First-principles data

- chalcopyrite CuBTe2, temperature: 900, bands: hse06, carriers: electrons, doping: 19: AMSET without the carriers' screening of phonons (r2SCAN's bands fitted to HSE06's, with spin-orbit coupling) Seebeck coefficient calculated with AMSET at 900 K and an electron concentration of 10¹⁹ cm⁻³ -481 μV K⁻¹, peak n-type thermoelectric power factor S²σ at 900 K from AMSET 92.4 μW/(cm K²), AMSET power factor at 900 K and optimal electron doping along the most favourable axis 114.1 μW/(cm K²), n-type power factor anisotropy at 900 K (AMSET, best-axis peak over worst-axis value at the same doping) 1.4, ZT at optimal n-type doping (T = 900 K, assumed κL) 3.43